DFT results

NaFe2Cl7 (C2/c)
functional: r2SCAN+U+rVV10
calculated density: 2.89 g cm⁻³
ΔE vs. competing phases: 51 meV/atom

ScInN2 (No. 160)
functional: PET-OMat-S (machine-learned potential)
heat of formation: -0.81 eV per atom

Ba2Al2GeSi (No. 187)
functional: DFT (r2SCAN)
magnetic moment per atom: 0.00 μB/atom

TlLuS2 (No. 166)
functional: DFT (PBEsol)
modulus of rigidity (Hill average): 31.39 GPa
Young's modulus (Voigt–Reuss–Hill average): 78.79 GPa
elastic stiffness constant C11: 96.49 GPa
elastic stiffness constant C12: 25.98 GPa
elastic stiffness constant C13: 34.54 GPa